orthorhombic PbHfS3 in #62 by r2SCAN+rVV10 → magnetic moment 0.00 μB per formula unit
monoclinic KNi2CrF8 in #12 by r2SCAN+U+rVV10 (remark: the magnetic order is undecided) → magnetic moment 1.00 μB per formula unit